With HSE06, we obtain for NiAuAgIn in I-4m2 a unit cell volume of 131.5 Å³, a number of formula units Z of 2 and a volume per atom of 16.44 Å³.

Calculations on Zr<sub>4</sub>C<sub>3</sub>O in Cmmm, no. 65 with BEEF-vdW yield a volume of the conventional unit cell of 206.6 Å³ and a number of formula units Z of 2.

With PBE, we obtain for CrKTe<sub>2</sub> in P-3m1, no. 164 a volume of the conventional unit cell (Z = 1) of 119.8 Å³.

With r²SCAN, we obtain for HfNb4C4N in I4/mmm a cell volume of 227.2 Å³ and a number of formula units Z of 2.

With PBEsol, we obtain for BiCdNa in Pnma, no. 62 a unit cell volume of 337.2 Å³ and a number of atoms in the cell of 12.

With r²SCAN, we obtain for NbTlO<sub>4</sub> in P2/c, no. 13 a unit cell volume of 154.2 Å³ and a number of formula units Z of 2.

With GFN1-xTB (tight binding), we obtain for GaIn<sub>4</sub>P<sub>4</sub>Sb in Imm2, no. 44 a volume of the unit cell of 535.7 Å³ and a number of formula units Z of 2.

With r²SCAN, we obtain for Ti<sub>2</sub>GeSi<sub>3</sub> in Cm, no. 8 a unit cell volume of 173.4 Å³ and a number of formula units Z of 2.